| Crystal | Space group | Method | Result | measured |
|---|---|---|---|---|
| NaPbCrCl6 | P-31c | r2SCAN + SOC | anisotropy constant K -0.013 MJ/m³; magnetization due to electron spin 0.15 T | - |
| BaFeP | P4/nmm, no. 129 | r2SCAN + SOC | anisotropy constant K 0.34 MJ/m³; magnetocrystalline anisotropy (MCA) 0.16 meV per magnetic atom | - |
| Mn3Pd12As | P4/mmm, no. 123 | r2SCAN + SOC | anisotropy constant K -0.29 MJ/m³; magnetocrystalline anisotropy (MCA) -0.14 meV per magnetic atom; magnetization due to electron spin 0.73 T | - |
| Ni3Pt | Pmm2, no. 25 | r2SCAN + SOC | anisotropy constant K 1.91 MJ/m³; magnetocrystalline anisotropy (MCA) 0.19 meV per magnetic atom; μ₀H_a 7.3 T; hardness parameter κ 2.37; upper limit of the energy product 85 kJ/m³; magnetization due to electron spin 0.65 T | Ni0.75Pt0.25 (alloy): saturation moment per atom = 0.44 μB |
| CaCoAuP | P4/nmm, no. 129 | r2SCAN + SOC | anisotropy constant K -0.22 MJ/m³; magnetocrystalline anisotropy (MCA) -0.10 meV per magnetic atom | - |
| LaMn6Sn4Ge2 | P6/mmm | r2SCAN + SOC | anisotropy constant K -0.90 MJ/m³; magnetocrystalline anisotropy (MCA) -0.24 meV per magnetic atom; magnetization due to electron spin 1.02 T | - |
| Ti6MnCo5 | Immm, no. 71 | r2SCAN + SOC | anisotropy constant K 0.0040 MJ/m³; magnetocrystalline anisotropy (MCA) 0.0007 meV per magnetic atom; magnetization due to electron spin 0.28 T | - |
| Ni4IrPd3 | I4/mmm, no. 139 | r2SCAN + SOC | anisotropy constant K 11.6 MJ/m³; magnetocrystalline anisotropy (MCA) 1.5 meV per magnetic atom; μ₀H_a 46 T; hardness parameter κ 6.01; upper limit of the energy product 80 kJ/m³; magnetization due to electron spin 0.63 T | - |
| KCdCrF6 | P-31c | r2SCAN + SOC | anisotropy constant K 0.026 MJ/m³; magnetocrystalline anisotropy (MCA) 0.024 meV per magnetic atom; magnetization due to electron spin 0.24 T | - |
| YNi9In2 | R-3m | r2SCAN + SOC | anisotropy constant K -0.18 MJ/m³; magnetocrystalline anisotropy (MCA) -0.020 meV per magnetic atom; magnetization due to electron spin 0.22 T | - |
| V5ZnAl4 | P4/mmm | r2SCAN + SOC | anisotropy constant K 0.26 MJ/m³; magnetocrystalline anisotropy (MCA) 0.047 meV per magnetic atom | - |
| KBe2CrF8 | R-3, no. 148 | r2SCAN + SOC | anisotropy constant K -0.035 MJ/m³; magnetocrystalline anisotropy (MCA) -0.033 meV per magnetic atom; magnetization due to electron spin 0.23 T | - |